First-principles data

When rhombohedral Rb<sub>2</sub>HgV<sub>2</sub>O<sub>7</sub> [R-3m] is calculated with r2SCAN, the cell volume (hexagonal axes) is 708.5 Å³ and the number of formula units Z is 3.
When orthorhombic Li<sub>3</sub>RhO<sub>4</sub> [Cmmm] is calculated with OFR2 (remark: not the ground state), the cell volume is 139.0 Å³ and the number of atoms in the cell is 16.
We ran r2SCAN on Fe3Zn4 [P63/m] and found that its cell volume (Z = 2) is 179.1 Å³.
When orthorhombic TiV<sub>4</sub>Mo [Cmmm] is calculated with HISS, the cell volume is 167.2 Å³ and the number of atoms in the cell is 12.
We ran HSE06 on tetragonal Ca<sub>2</sub>HgNSb [P4/mmm] and found that its cell volume is 108.9 Å³, its number of atoms in the cell is 5 and its volume per atom is 21.79 Å³.
We ran r2SCAN on Sc2CoNiAl [Imm2] and found that its cell volume is 158.1 Å³, its number of formula units Z is 2 and its volume per atom is 15.81 Å³.
When monoclinic Tl<sub>2</sub>Cu<sub>2</sub>ZrS<sub>4</sub> [C2/m] is calculated with r2SCAN+rVV10, the cell volume is 370.8 Å³ and the number of formula units Z is 2.
We ran r2SCAN on cubic dipotassium sulfide [Fm-3m] and found that its cell volume is 406.8 Å³ and its number of formula units Z is 4.
When Ga5BN6 [P3m1] is calculated with GFN1-xTB (tight binding), the cell volume is 138.6 Å³, the number of atoms in the cell is 12 and the volume per atom is 11.55 Å³.
We ran r2SCAN on tetragonal Ta<sub>2</sub>Al [I4/mmm] and found that its cell volume (Z = 2) is 103.8 Å³ and its volume per atom is 17.30 Å³.
We ran PBEsol+D3(BJ) on cubic Na<sub>2</sub>InAl [F-43m] and found that its cell volume is 334.3 Å³ and its number of formula units Z is 4.
When monoclinic Na<sub>2</sub>CeNpSe<sub>4</sub> [P2/m] is calculated with r2SCAN+rVV10, the cell volume is 216.0 Å³ and the number of formula units Z is 1.
When tetragonal Cd<sub>3</sub>HgTe<sub>4</sub> [P-4m2] is calculated with Stillinger-Weber (force field), the cell volume is 271.3 Å³, the number of atoms in the cell is 8 and the volume per atom is 33.91 Å³.
We ran SevenNet-l3i5 (machine-learned potential) on tetragonal Mn<sub>2</sub>PdFe<sub>9</sub> [P4/mmm] and found that its cell volume is 142.3 Å³ and its number of formula units Z is 1.
We ran rVV10 on tetragonal FePdAs [P4/nmm] and found that its cell volume is 87.78 Å³ and its number of formula units Z is 2.
We ran PET-OMat-S (machine-learned potential) on CdSiPBi [I212121] and found that its cell volume is 441.6 Å³, its number of formula units Z is 4 and its volume per atom is 27.60 Å³.
We ran PBEsol on rhombohedral Hf<sub>4</sub>Ni<sub>5</sub>Sn<sub>4</sub> [R3m] and found that its cell volume (hexagonal axes, 39 atoms) is 676.3 Å³.
When orthorhombic SrBiCuS<sub>3</sub> [Cmcm] is calculated with AM05, the cell volume (24 atoms) is 535.8 Å³.
We ran MACE-MPA-0 (machine-learned potential) on monoclinic Sn<sub>4</sub>N<sub>5</sub> [C2/m] and found that its cell volume (18 atoms) is 249.5 Å³.
When Nb3BN [R-3] is calculated with r2SCAN, the cell volume (hexagonal axes) is 396.0 Å³ and the number of formula units Z is 6.
When tetragonal CuY<sub>3</sub>N<sub>2</sub>S<sub>2</sub> [P-4m2] is calculated with PBEsol, the cell volume (8 atoms) is 158.7 Å³.
When hexagonal V<sub>4</sub>C<sub>2</sub>InSn [P-6m2] is calculated with PBEsol, the cell volume (Z = 1) is 104.1 Å³ and the volume per atom is 13.02 Å³.
When rhombohedral BaTl<sub>2</sub>O<sub>2</sub> [R-3m] is calculated with SevenNet-0+D3(BJ) (machine-learned potential), the cell volume (hexagonal axes) is 346.4 Å³ and the number of atoms in the cell is 15.
When LaSc(BO3)2 [P21] is calculated with r2SCAN, the cell volume (Z = 2) is 221.2 Å³.